Task: estimate the r²SCAN result for monoclinic Fe2RhPt2 (#12).
Answer: Fermi-level DOS projected onto Fe 3d orbitals (per eV per Fe atom) 0.67, Fermi-level DOS projected onto Rh 4d orbitals (per eV per Rh atom) 0.57 and Fermi-level DOS projected onto Pt 5d orbitals (per eV per Pt atom) 0.28

Q: What does r²SCAN give for ZrCrAl4 (Pmma)?
A: The Fermi-level DOS projected onto Zr 4d orbitals (per eV per Zr atom) is 0.55, the Fermi-level DOS projected onto Cr 3d orbitals (per eV per Cr atom) is 0.84 and the Fermi-level DOS projected onto Al 3p orbitals (per eV per Al atom) is 0.17.